First-principles data

At the r2SCAN+U level, orthorhombic GaTi₃O₆ (Cmmm) shows a net magnetisation of 0.00 μB per formula unit.
According to DFT (r2SCAN), orthorhombic VTaO₄ (Pmma) (remark: another spin order may be lower) has a net magnetisation of 2.00 μB per formula unit.